Simulation summary

r²SCAN with HSE06 band edges run on NdBi2O4Br (space group P4/mmm), Bi on Nd's site finished: non-4f unpaired-electron count for net charge +2 = 0.00, non-4f unpaired-electron count for net charge +1 = 1, non-4f unpaired-electron count for net charge 0 = 0.00
r2SCAN run on Cu3Au-type Pt3Cr, calculated at 300 K finished: median mean free path of heat-carrying phonons = 17 nm, median speed of heat-carrying phonons = 2.0 km s⁻¹, median relaxation time of heat-carrying phonons = 8.4 ps
r2SCAN run on Fe2ThGe2 (space group No. 139) finished: unscreened intraband plasma energy = 2.21 eV, lowest plasmon energy = 16.28 eV, fraction of incident sunlight absorbed by an opaque specimen = 48 %, daylight transmission at 10 nm thickness = 26 %, average interband ε₂ between 800 and 2500 nm = 32
r2SCAN run on BaAgIrF6 (space group P312) finished: refractive index for light polarized perpendicular to the c axis = 1.604, refractive index for light polarized along the c axis = 1.536
HISS run on Ga2BAs3 (space group No. 119) finished: theoretical Eg = 1.60 eV
PBEsol run on La4PAsSb2 (space group No. 10) (remark: without LO-TO splitting) finished: maximum zone-center phonon frequency (no LO-TO splitting) = 207 cm-1
r2SCAN run on (110)-oriented MoNb surface (space group No. 221) finished: WF = 4.49 eV
r²SCAN+U run on CoCu2F6 (space group No. 12) finished: maximum spin moment within an atomic sphere = 2.62 μ_B
HSE06 run on UHgCl4 (space group No. 15) finished: theoretical lowest direct bandgap = 1.58 eV
evGW@r²SCAN run on HgK2Se2 (space group No. 139) finished: theoretical Eg = 3.95 eV
HSE06 run on AlTi4N3 (space group P63/mmc) finished: enthalpy of formation = -1.57 eV per atom
r2SCAN run on Co2Mg3Sm4 (space group No. 10), neutral V_Sm, 2m position at fractional coordinates 0.09, 0, 0.72, under samarium-rich conditions finished: unrelaxed defect formation energy = 2.40 eV
the RPA on the bulk modulus (on r²SCAN's orbitals) run on FeB-type titanium monosilicide finished: bulk modulus in the random-phase approximation = 146.9 GPa
HSE06 run on beta-gold monoselenide (space group No. 12) finished: theoretical lowest direct bandgap = 1.33 eV, theoretical SOC-corrected band gap = 0.14 eV, theoretical minimum vertical band gap in the presence of SOC = 1.34 eV [experiment: band gap = 0.7 eV (β, bulk)]
r2SCAN run on VTiC (space group No. 122) finished: volumetric mass density = 5.11 g/cm³, ΔE vs. competing phases = 69 meV atom⁻¹, crystal binding energy relative to isolated atoms = 6.28 eV per atom, DOS at EF = 0.44 per eV per atom
r²SCAN+rVV10 shifted to the HSE06 gap run on HgNaFrSe2 (space group No. 67) finished: refractive index along the a axis at 589 nm = 2.15, nb(589 nm) = 2.43, RI at 589 nm (along c) = 2.38
PBEsol+DMFT at 600 K with a fixed double counting run on CuNi2Co (space group No. 225), double counting: fixed, kelvin: 600 finished: percentage of magnetic-ion-derived states at the poorer edge of the DMFT gap Eg, reported as 0 if Eg is zero or set by a wide band = 0.00 %, average long-lived magnetic moment of the Co atoms from DMFT = 1.70 μ_B
r²SCAN+rVV10 run on spinel CdY2S4 (space group No. 227) finished: maximum sulfur nuclear quadrupole resonance (NQR) frequency = 4.86 MHz
PET-OMAD-S (machine-learned potential) run on NbLuGe4 (space group No. 38) finished: bulk modulus K = 103 GPa
vdW-DF3-opt2 run on ZnNiRh4 (space group No. 12) finished: mean atomic volume = 13.2 Å^3/atom
r2SCAN run on UO3 (space group I41/amd) finished: me* = 11.00 m0
r2SCAN run on Pd4La3Si4 (space group No. 71) finished: real part of the dielectric function at 633 nm = -0.84, optical dielectric constant (imaginary part, 633 nm) = 8.3
r²SCAN+rVV10 run on film of CaMg2Sb2(0001) on BaZrO3(110) finished: work per unit area to separate the interface into two free surfaces = 1.04 J m-2, shortest nearest-neighbour distance across the interface = 1.93 Å, interface dipole barrier = 0.876 eV
r2SCAN run on Pt2RhRu (space group No. 99) finished: avg. Bader charge (Ru) = 0.31 e, avg. Bader charge (Rh) = 0.04 e, avg. Bader charge (Pt) = -0.18 e